PBEsol+DMFT gives ZrMo2S8 (space group C2/m) a γ of 1.53 mJ/(mol K²).

PBEsol+DMFT gives Cu1 Ni1 (space group R3̄m) a γ of 13.436 mJ/(mol K²).

DFT (PBEsol) gives B2CSe (space group I-42d) a lowest zone-centre optic mode frequency (negative when imaginary) of 239.1 cm-1, an orientation-averaged linear thermal expansion coefficient α_L(300 K) of 3.736 10⁻⁶/K, a linear thermal expansivity normal to the c-axis at 300 K of 4.487 10⁻⁶/K, a linear thermal expansion coefficient parallel to the c axis at 300 K of 2.236 10⁻⁶/K, a Grüneisen parameter at 300 K of 0.920 and a constant-pressure heat capacity (Cp) at 300 K of 57.12 J/(mol K).

r²SCAN+rVV10 predicts that Ag1 Cl5 Cs2 Rb1 (space group Cmc2₁) has an energy above the ground-state hull of 63 meV atom⁻¹, an atomization energy per atom of 3.10 eV per atom, a D(E_F) of 0.35 per eV per atom, a γ_band of 7.47 mJ/(mol K²) and a density ρ of 3.62 g/cm^3.

DFT (r2SCAN) gives BaCaAu4 (space group P6/mmm) an energy above the ground-state hull of 0.0 meV atom⁻¹, an atomization energy per atom of 3.76 eV per atom, a D(E_F) of 0.28 per eV per atom, a γ_band of 3.96 mJ/(mol K²), a density ρ of 10.51 g/cm^3 and a formation energy E_f calculated with spin–orbit coupling (SOC) of -0.784 eV per atom.

PBEsol+DMFT gives Mo1 Pd1 Pt1 (space group Imm2) a γ of 5.439 mJ/(mol K²).

DFT (r2SCAN) gives Zr₀.₇₇P₀.₂₃ glass (remark: a learned potential made the glass) a total DOS at the Fermi level of 0.84 per eV per atom and a band-structure Sommerfeld coefficient γ_band of 2.4 ×10⁻⁴ k_B/K per atom.

DFT (r2SCAN) gives Co5 Cr1 P1 (space group P4/mmm) an energy above the ground-state hull of 226 meV atom⁻¹, an atomization energy per atom of 4.37 eV per atom, a D(E_F) of 0.74 per eV per atom, a γ_band of 12.18 mJ/(mol K²) and a density ρ of 8.14 g/cm^3.

DFT (r2SCAN) gives Ca2 Ge3 Pt7 Sc1 (space group I4̄m2) an energy above the ground-state hull of 0.0 meV atom⁻¹, an atomization energy per atom of 5.56 eV per atom, a D(E_F) of 0.29 per eV per atom, a γ_band of 9.0 mJ/(mol K²), a density ρ of 11.97 g/cm^3 and a formation energy E_f calculated with spin–orbit coupling (SOC) of -0.946 eV per atom.

PBEsol+DMFT at 600 K with a fixed double counting gives Mo2 V1 (space group C2/m) a spectral weight on magnetic ions normalised to the total at the poorer edge of the DMFT energy gap, assigned 0 if there is no gap or a broad band sets it of 0.00 % and an electronic heat capacity coefficient by DMFT of 4.5 mJ/(mol K²).

DFT (r2SCAN) predicts that As2 Mg2 Rh5 Zn1 (space group P4/mbm) has an energy above the ground-state hull of 79 meV atom⁻¹, an atomization energy per atom of 4.29 eV per atom, a D(E_F) of 0.27 per eV per atom, a γ_band of 6.5 mJ/(mol K²) and a density ρ of 8.50 g/cm^3.

r²SCAN+rVV10 predicts that amorphous Zn₀.₄₂Ge₀.₂₅In₀.₁₇Al₀.₁₆O₁.₄₁₅ (remark: a learned potential made the glass) has a vibrational contribution to the entropy at 300 K of 2.44 k_B per atom and a zero-point vibrational energy of 70.0 meV atom⁻¹.

DFT (r2SCAN) gives Rh4 Sb3 Sr2 Y1 (space group P4̄m2) an energy above the ground-state hull of 18 meV atom⁻¹, an atomization energy per atom of 4.57 eV per atom, a D(E_F) of 0.49 per eV per atom, a γ_band of 11.5 mJ/(mol K²), a density ρ of 7.69 g/cm^3 and a formation energy E_f calculated with spin–orbit coupling (SOC) of -0.853 eV per atom.

DFT (PBEsol) predicts that Hg1 P1 Sb1 (space group P3m1) has a lowest zone-centre optic mode frequency (negative when imaginary) of 72.27 cm-1, an orientation-averaged linear thermal expansion coefficient α_L(300 K) of 21.39 10⁻⁶/K, a Grüneisen parameter at 300 K of 1.704, a constant-pressure heat capacity (Cp) at 300 K of 75.12 J/(mol K) and an entropy S at T = 298.15 K of 133.98 J/(mol K).

DFT (r2SCAN) predicts that Ba2 Ge1 Mg4 Sn3 (space group P4̄m2) has an energy above the ground-state hull of 33 meV atom⁻¹, an atomization energy per atom of 3.00 eV per atom, a D(E_F) of 0.27 per eV per atom, a γ_band of 6.3 mJ/(mol K²), a density ρ of 4.70 g/cm^3 and a formation energy E_f calculated with spin–orbit coupling (SOC) of -0.543 eV per atom.

DFT (r2SCAN) gives Ga3 Si2 Y3 (space group Cmcm) an energy above the ground-state hull of 60 meV atom⁻¹, an atomization energy per atom of 4.51 eV per atom, a D(E_F) of 0.44 per eV per atom, a γ_band of 8.32 mJ/(mol K²) and a density ρ of 5.30 g/cm^3.

DFT (r2SCAN) gives Cu₆Sn₅ alloyed with Pt at 2 of 12 Cu positions and Ga at 5 of 10 Sn positions a (V_compound − V_elements)/V_elements of -4.59 %, a heat of formation (ΔH_form) of -0.173 eV/atom and a signed distance to the convex hull of competing phases (negative if stable) of 0.052 eV/atom.

DFT (r2SCAN) predicts that Pd1 Sc1 (space group Pm3̄m) has an energy above the ground-state hull of 0.0 meV atom⁻¹, an atomization energy per atom of 4.97 eV per atom, a D(E_F) of 0.60 per eV per atom, a γ_band of 2.82 mJ/(mol K²) and a density ρ of 7.03 g/cm^3. Experiment gives Pd1 Sc1 (Pm-3m) a Sommerfeld coefficient of 3.68 mJ/(mol K²) (CsCl type).

r²SCAN+U gives F6 Ir1 Ni1 (space group P3̄1c) a constant-volume heat capacity at 50 K of 28.0 J/(mol K), a constant-volume heat capacity at 100 K of 74.4 J/(mol K), a constant-volume heat capacity at 200 K of 135.2 J/(mol K), a constant-volume heat capacity at 298 K of 163.2 J/(mol K), a constant-volume heat capacity at 600 K of 188.8 J/(mol K) and a constant-volume heat capacity at 1000 K of 195.2 J/(mol K).

DFT (r2SCAN) predicts that thiospinel CoRh₂S₄ (space group Fd3̄m) has a V(300 K) of 17.04 Å³/atom, a density at 300 K of 5.47 g/cm^3, a bulk modulus K_0 in the static approximation of 106 GPa, a modulus of hydrostatic compression at a temperature of 0 K of 104 GPa, a modulus of hydrostatic compression at a temperature of 300 K of 103 GPa and a Cp at 300 K of 154.0 J/(mol K).

PBEsol+DMFT predicts that Bi1 Co3 O8 (space group R3̄m) (external pressure of 20 GPa) has a γ of 146.9 mJ/(mol K²).

DFT (r2SCAN) predicts that Pd9 Sb1 Zr2 (space group P4/mmm) has an energy above the ground-state hull of 22 meV atom⁻¹, an atomization energy per atom of 4.92 eV per atom, a D(E_F) of 0.30 per eV per atom, a γ_band of 8.6 mJ/(mol K²), a density ρ of 10.86 g/cm^3 and a formation energy E_f calculated with spin–orbit coupling (SOC) of -0.681 eV per atom.

DFT (r2SCAN) predicts that Ag8 Al3 La3 (space group C2/m) has an energy above the ground-state hull of 30 meV atom⁻¹, an atomization energy per atom of 3.56 eV per atom, a D(E_F) of 0.59 per eV per atom, a γ_band of 19.3 mJ/(mol K²) and a density ρ of 7.49 g/cm^3.

DFT (r2SCAN) gives Au3 Ge4 La2 Pd1 (space group P4̄m2) an energy above the ground-state hull of 18 meV atom⁻¹, an atomization energy per atom of 4.47 eV per atom, a D(E_F) of 0.44 per eV per atom, a γ_band of 10.3 mJ/(mol K²), a density ρ of 10.16 g/cm^3 and a formation energy E_f calculated with spin–orbit coupling (SOC) of -0.719 eV per atom.